Compound; Space group; Method; Result
CaCuMg₆O₈; No. 123; r2SCAN+U; volume of the conventional unit cell (Z = 1) 159.2 Å³
Cs₂CdF₄; No. 139; r2SCAN+rVV10; unit cell volume (14 atoms) 288.5 Å³
Sm₇Rh₃; No. 186; r²SCAN; unit-cell volume (Z = 2) 542.0 Å³
(S2Cl2)(POCl3); P1; PBE+D3; "unit-cell volume 253.4 Å³; number of atoms in the cell 9"